Formula  Symmetry  Case  experiment  Theory  Result
α-MoB₂  -  (112̄0)-plane biaxial strain: +1.5%  unstrained MoB2 (AlB2 (C32) type, P6/mmm): a = 3.05 Å (boron-deficient, near 70 at.% B, X-ray diffraction); unstrained MoB2 (AlB2 type, P6/mmm): density = 7.78 g/cm³ (X-ray density)  DFT-r2SCAN  length of lattice vector a 3.045 Å; unit-cell edge length c 3.374 Å; volumetric mass density 7.292 g/cm³; avg. NN distance rNN 1.967 Å; shortest Mo–neighbor distance in the first coordination shell 2.421 Å; longest Mo–X distance (X = first-shell neighbor) 2.446 Å
HfSnO4  P-4m2  -  -  DFT-r2SCAN  length of lattice vector a 3.560 Å; unit-cell edge length c 5.324 Å; volumetric mass density 8.889 g/cm³; avg. NN distance rNN 2.031 Å; shortest Sn–neighbor distance in the first coordination shell 2.038 Å; longest Sn–X distance (X = first-shell neighbor) 2.038 Å
Mg₄SSe₂Te  P4̄m2, No. 115  -  -  DFT-r2SCAN  length of lattice vector a 4.264 Å; unit-cell edge length c 11.84 Å; volumetric mass density 3.201 g/cm³; avg. NN distance rNN 2.565 Å
CaZrHf₂O₇  C2, No. 5  -  -  DFT-HSE06  length of lattice vector a 6.816 Å; b-axis length 9.269 Å; unit-cell edge length c 5.463 Å; volumetric mass density 5.859 g/cm³; avg. NN distance rNN 2.000 Å; ∠(a, c) of the conventional cell 99.64 deg
Cr₂TaWN₄  P3m1, No. 156  -  -  DFT-PBEsol  length of lattice vector a 3.125 Å; unit-cell edge length c 10.38 Å; volumetric mass density 9.928 g/cm³; avg. NN distance rNN 1.907 Å
Ru5Rh3Pt2  P3m1  Cu substituting for Rh (site 3 of 3), 8.33% Cu  -  DFT-r2SCAN  length of lattice vector a 2.718 Å; unit-cell edge length c 21.76 Å; average distance from the dopant site to its 12 nearest neighbors 2.698 Å; relative change in mean atomic volume -0.289 %
Ti₂W₅  Fmmm, No. 69  -  -  DFT-r2SCAN  length of lattice vector a 3.170 Å; b-axis length 4.510 Å; unit-cell edge length c 31.37 Å; volumetric mass density 15.03 g/cm³; avg. NN distance rNN 2.735 Å; shortest Ti–neighbor distance in the first coordination shell 2.743 Å
Fe₄Co₅  I4/mmm, No. 139  Al_Fe, 1 in every 12 substituted  -  DFT-r2SCAN  length of lattice vector a 8.506 Å; unit-cell edge length c 2.833 Å; average distance from the dopant site to its 8 nearest neighbors 2.491 Å; relative change in mean atomic volume 0.132 %